{"formula": "V2ZrTaW4Si4", "sg": "Amm2", "xc": "r²SCAN+SOC", "volume [A^3/atom]": 14.8}
{"formula": "triclinic Cu2B2O5", "sg": "P-1, #2", "xc": "r²SCAN+U+rVV10", "volume [A^3/atom]": 9.8}